Calculated properties

| Crystal | Symmetry | Functional | Result |
|---|---|---|---|
| NaCl-type HgTe | - | MACE-MPA-0 (machine-learned potential) | volume of the conventional unit cell 235.8 Å³; number of atoms in the cell 8 |
| Ag3Mg2(PO4)3 | No. 15 | DFT (r2SCAN) | volume of the conventional unit cell (80 atoms) 908.8 Å³; volume per atom 11.36 Å³ |
| cobalt indium zirconium sulfide CoInZrS3 | No. 63 | DFT (r2SCAN) | unit cell volume (24 atoms) 503.5 Å³ |
| indium palladium telluride InPd6Te | No. 123 | optB88-vdW | cell volume (Z = 1) 137.0 Å³; volume per atom 17.12 Å³ |